Calculated properties

formula & symmetry & method & color coordinate L* & redness (a*) & b* & C*$_{ab}$ \\
\hline
Pt$_{2}$Mg$_{2}$Sc & Pmmn & r²SCAN & 82 & 0.00 & 21 & 21 \\
GaAuSb & P$\bar{1}$ & r²SCAN & 88 & 0.00 & 1 & 1 \\